{"formula": "Ca₃Cu₄Al₄", "sg": "I-43m, #217", "xc": "DFT (r2SCAN)", "E above hull [meV per atom]": 64, "cohesive energy Ec [eV atom⁻¹]": 3.54, "DOS at the Fermi level [per eV per atom]": 0.67, "γ_band [mJ/(mol K²)]": 17.5, "density [g/cm3]": 3.65}
{"formula": "BaPt₂In₂", "sg": "C2/c, #15", "xc": "DFT (r2SCAN)", "E above hull [meV per atom]": 9, "cohesive energy Ec [eV atom⁻¹]": 4.42, "DOS at the Fermi level [per eV per atom]": 0.49, "γ_band [mJ/(mol K²)]": 5.70, "density [g/cm3]": 9.75, "ΔHf (incl. SOC) [eV atom⁻¹]": -0.754}
{"formula": "La4Zn2N", "sg": "C2/m", "xc": "DFT (r2SCAN)", "E above hull [meV per atom]": 52, "cohesive energy Ec [eV atom⁻¹]": 3.96, "DOS at the Fermi level [per eV per atom]": 0.76, "γ_band [mJ/(mol K²)]": 12.46, "density [g/cm3]": 6.36}
{"formula": "Ag₂CrSe₂F", "sg": "Pmmn, #59", "xc": "DFT (r2SCAN)", "E above hull [meV per atom]": 224, "cohesive energy Ec [eV atom⁻¹]": 3.29, "DOS at the Fermi level [per eV per atom]": 0.018, "γ_band [mJ/(mol K²)]": 0.24, "density [g/cm3]": 6.70}
{"formula": "Mn₂Pd₉Zn", "sg": "P4/mmm, #123", "xc": "DFT (r2SCAN)", "E above hull [meV per atom]": 19, "cohesive energy Ec [eV atom⁻¹]": 4.08, "DOS at the Fermi level [per eV per atom]": 0.89, "γ_band [mJ/(mol K²)]": 25.2, "density [g/cm3]": 10.64}
{"formula": "Mn2InC", "sg": "P63/mmc", "xc": "DFT (r2SCAN)", "E above hull [meV per atom]": 35, "cohesive energy Ec [eV atom⁻¹]": 4.18, "DOS at the Fermi level [per eV per atom]": 0.27, "γ_band [mJ/(mol K²)]": 2.52, "density [g/cm3]": 7.63}
{"formula": "Cr₃RhTe₈", "sg": "R-3m, #166", "xc": "r²SCAN+rVV10", "E above hull [meV per atom]": 67, "cohesive energy Ec [eV atom⁻¹]": 3.44, "DOS at the Fermi level [per eV per atom]": 0.44, "γ_band [mJ/(mol K²)]": 12.5, "density [g/cm3]": 6.75, "ΔHf (incl. SOC) [eV atom⁻¹]": -0.347}
{"formula": "Ce₅AsS₄", "sg": "I4/mmm, #139", "xc": "DFT (r2SCAN)", "E above hull [meV per atom]": 10, "cohesive energy Ec [eV atom⁻¹]": 5.68, "DOS at the Fermi level [per eV per atom]": 0.68, "γ_band [mJ/(mol K²)]": 16.1, "density [g/cm3]": 5.94}
{"formula": "RuPtCuSi", "sg": "F-43m, #216", "xc": "DFT (r2SCAN)", "E above hull [meV per atom]": 87, "cohesive energy Ec [eV atom⁻¹]": 5.51, "DOS at the Fermi level [per eV per atom]": 0.33, "γ_band [mJ/(mol K²)]": 3.08, "density [g/cm3]": 12.56, "ΔHf (incl. SOC) [eV atom⁻¹]": -0.365}
{"formula": "MgHf2Mn", "sg": "P4/mmm", "xc": "DFT (r2SCAN)", "E above hull [meV per atom]": 144, "cohesive energy Ec [eV atom⁻¹]": 4.35, "DOS at the Fermi level [per eV per atom]": 0.79, "γ_band [mJ/(mol K²)]": 7.44, "density [g/cm3]": 9.72, "ΔHf (incl. SOC) [eV atom⁻¹]": 0.062}
{"formula": "Tb₆Al₃Si", "sg": "I4/mcm, #140", "xc": "DFT (r2SCAN)", "E above hull [meV per atom]": 33, "DOS at the Fermi level [per eV per atom]": 0.52, "γ_band [mJ/(mol K²)]": 12.2, "density [g/cm3]": 6.84, "total moment (4f moments not included) [μB per formula unit]": 0.52}
{"formula": "BaLa₄Se₆", "sg": "Cmcm, #63", "xc": "r²SCAN+rVV10", "E above hull [meV per atom]": 36, "cohesive energy Ec [eV atom⁻¹]": 5.52, "DOS at the Fermi level [per eV per atom]": 0.34, "γ_band [mJ/(mol K²)]": 8.8, "density [g/cm3]": 5.74}
{"formula": "La₄Y₃In₄", "sg": "Immm, #71", "xc": "DFT (r2SCAN)", "E above hull [meV per atom]": 79, "cohesive energy Ec [eV atom⁻¹]": 3.89, "DOS at the Fermi level [per eV per atom]": 0.78, "γ_band [mJ/(mol K²)]": 20.4, "density [g/cm3]": 6.17}
{"formula": "Ti2VZn", "sg": "P4/mmm", "xc": "DFT (r2SCAN)", "E above hull [meV per atom]": 23, "cohesive energy Ec [eV atom⁻¹]": 3.99, "DOS at the Fermi level [per eV per atom]": 0.64, "γ_band [mJ/(mol K²)]": 6.04, "density [g/cm3]": 5.60}
{"formula": "YRhBi₂", "sg": "I4/mmm, #139", "xc": "r²SCAN+rVV10", "E above hull [meV per atom]": 78, "cohesive energy Ec [eV atom⁻¹]": 4.43, "DOS at the Fermi level [per eV per atom]": 0.53, "γ_band [mJ/(mol K²)]": 5.04, "density [g/cm3]": 10.33, "ΔHf (incl. SOC) [eV atom⁻¹]": -0.580}
{"formula": "Ta2CrMn", "sg": "Fm-3m", "xc": "DFT (r2SCAN)", "E above hull [meV per atom]": 49, "cohesive energy Ec [eV atom⁻¹]": 5.68, "DOS at the Fermi level [per eV per atom]": 0.58, "γ_band [mJ/(mol K²)]": 5.48, "density [g/cm3]": 13.49, "ΔHf (incl. SOC) [eV atom⁻¹]": -0.031}
{"formula": "InSn₃", "sg": "Immm, #71", "xc": "DFT (r2SCAN)", "E above hull [meV per atom]": 89, "cohesive energy Ec [eV atom⁻¹]": 2.96, "DOS at the Fermi level [per eV per atom]": 0.41, "γ_band [mJ/(mol K²)]": 3.92, "density [g/cm3]": 7.19, "ΔHf (incl. SOC) [eV atom⁻¹]": 0.090}
{"formula": "MnV2Se4S2", "sg": "R3m", "xc": "r²SCAN+rVV10", "E above hull [meV per atom]": 134, "cohesive energy Ec [eV atom⁻¹]": 4.12, "DOS at the Fermi level [per eV per atom]": 0.21, "γ_band [mJ/(mol K²)]": 4.50, "density [g/cm3]": 5.01}
{"formula": "Y5Si2Sb2", "sg": "Cmce", "xc": "r²SCAN+rVV10", "E above hull [meV per atom]": 0.0, "cohesive energy Ec [eV atom⁻¹]": 5.20, "DOS at the Fermi level [per eV per atom]": 0.70, "γ_band [mJ/(mol K²)]": 14.85, "density [g/cm3]": 5.32, "ΔHf (incl. SOC) [eV atom⁻¹]": -1.094}
{"formula": "Sr2MnZn2As2O2", "sg": "I4/mmm", "xc": "DFT (r2SCAN)", "E above hull [meV per atom]": 10, "cohesive energy Ec [eV atom⁻¹]": 3.92, "DOS at the Fermi level [per eV per atom]": 0.06, "γ_band [mJ/(mol K²)]": 1.35, "density [g/cm3]": 5.67}
{"formula": "La₂Pd₅Ge", "sg": "I4mm, #107", "xc": "DFT (r2SCAN)", "E above hull [meV per atom]": 88, "cohesive energy Ec [eV atom⁻¹]": 4.83, "DOS at the Fermi level [per eV per atom]": 0.14, "γ_band [mJ/(mol K²)]": 2.56, "density [g/cm3]": 9.03}
{"formula": "SrY₃S₄", "sg": "Cmmm, #65", "xc": "DFT (r2SCAN)", "E above hull [meV per atom]": 38, "cohesive energy Ec [eV atom⁻¹]": 5.52, "DOS at the Fermi level [per eV per atom]": 0.39, "γ_band [mJ/(mol K²)]": 7.36, "density [g/cm3]": 4.48}
{"formula": "Sc3PtAg2", "sg": "P4/mmm", "xc": "DFT (r2SCAN)", "E above hull [meV per atom]": 44, "cohesive energy Ec [eV atom⁻¹]": 4.54, "DOS at the Fermi level [per eV per atom]": 0.65, "γ_band [mJ/(mol K²)]": 9.18, "density [g/cm3]": 7.89, "ΔHf (incl. SOC) [eV atom⁻¹]": -0.622}
{"formula": "Sc₃FeAu₂", "sg": "P4/mmm, #123", "xc": "DFT (r2SCAN)", "E above hull [meV per atom]": 93, "cohesive energy Ec [eV atom⁻¹]": 4.49, "DOS at the Fermi level [per eV per atom]": 0.77, "γ_band [mJ/(mol K²)]": 10.98, "density [g/cm3]": 8.79, "ΔHf (incl. SOC) [eV atom⁻¹]": -0.579}
{"formula": "TiRhIrAl", "sg": "F-43m, #216", "xc": "DFT (r2SCAN)", "E above hull [meV per atom]": 22, "cohesive energy Ec [eV atom⁻¹]": 6.27, "DOS at the Fermi level [per eV per atom]": 0.50, "γ_band [mJ/(mol K²)]": 4.72, "density [g/cm3]": 10.83, "ΔHf (incl. SOC) [eV atom⁻¹]": -1.045}
{"formula": "Ru₃Rh", "sg": "P6₃/mmc, #194", "xc": "DFT (r2SCAN)", "E above hull [meV per atom]": 12, "cohesive energy Ec [eV atom⁻¹]": 6.08, "DOS at the Fermi level [per eV per atom]": 0.85, "γ_band [mJ/(mol K²)]": 8.04, "density [g/cm3]": 12.46}
{"formula": "RhIrZn₂", "sg": "Fm-3m, #225", "xc": "DFT (r2SCAN)", "E above hull [meV per atom]": 37, "cohesive energy Ec [eV atom⁻¹]": 4.18, "DOS at the Fermi level [per eV per atom]": 0.58, "γ_band [mJ/(mol K²)]": 5.44, "density [g/cm3]": 13.18, "ΔHf (incl. SOC) [eV atom⁻¹]": -0.301}
{"formula": "Cu₉Se₈", "sg": "R3m, #160", "xc": "DFT (r2SCAN)", "E above hull [meV per atom]": 21, "cohesive energy Ec [eV atom⁻¹]": 3.43, "DOS at the Fermi level [per eV per atom]": 0.74, "γ_band [mJ/(mol K²)]": 29.8, "density [g/cm3]": 6.02}
{"formula": "VRuGe", "sg": "P-3m1, #164", "xc": "DFT (r2SCAN)", "E above hull [meV per atom]": 72, "cohesive energy Ec [eV atom⁻¹]": 5.30, "DOS at the Fermi level [per eV per atom]": 0.64, "γ_band [mJ/(mol K²)]": 4.53, "density [g/cm3]": 9.11}
{"formula": "Sr₂NiZn₂", "sg": "C2/m, #12", "xc": "DFT (r2SCAN)", "E above hull [meV per atom]": 55, "cohesive energy Ec [eV atom⁻¹]": 2.38, "DOS at the Fermi level [per eV per atom]": 0.68, "γ_band [mJ/(mol K²)]": 8.05, "density [g/cm3]": 4.70}
{"formula": "Fe4Rh4Pt5", "sg": "I4/m", "xc": "DFT (r2SCAN)", "E above hull [meV per atom]": 51, "cohesive energy Ec [eV atom⁻¹]": 5.50, "DOS at the Fermi level [per eV per atom]": 0.77, "γ_band [mJ/(mol K²)]": 23.5, "density [g/cm3]": 14.55, "ΔHf (incl. SOC) [eV atom⁻¹]": -0.202}
{"formula": "SrMnNiP2", "sg": "I-4m2", "xc": "DFT (r2SCAN)", "E above hull [meV per atom]": 38, "cohesive energy Ec [eV atom⁻¹]": 4.19, "DOS at the Fermi level [per eV per atom]": 0.35, "γ_band [mJ/(mol K²)]": 4.10, "density [g/cm3]": 4.88}